Computed values

formula & space group & system & functional & E$_{ads}$(N) from RPBE [eV] \\
\hline
orthorhombic Ca-Ir-In compound Ca$_2$Ir$_2$In & #71 & (001)-oriented surface & RPBE & 0.02 \\